{"formula": "strontium lanthanum gallate", "sg": "I4mm", "case": "Sr-site vacancy", "xc": "r2SCAN with HSE06 band edges", "remark": "further charges may be stable", "emission FWHM at room temperature for electron capture in charge state -1 [eV]": 0.67}